Task: estimate the r²SCAN result for CoAgZn6 [P4/mmm].
Answer: average partial charge on cobalt by Bader partitioning -0.13 e, average partial charge on silver by Bader partitioning -0.36 e and average partial charge on zinc by Bader partitioning 0.08 e

Q: What does r²SCAN give for B2 YRh [Pm-3m]?
A: The average partial charge on yttrium by Bader partitioning is 1.61 e and the average partial charge on rhodium by Bader partitioning is -1.61 e.

Q: What does r²SCAN give for CaCu4Ge2 [R-3m]?
A: The average partial charge on calcium by Bader partitioning is 1.40 e, the average partial charge on copper by Bader partitioning is -0.05 e and the average partial charge on germanium by Bader partitioning is -0.61 e.

Q: What does r²SCAN give for BaAg2Ga3 [Cmcm]?
A: The average partial charge on barium by Bader partitioning is 1.23 e, the average partial charge on silver by Bader partitioning is -0.41 e and the average partial charge on gallium by Bader partitioning is -0.14 e.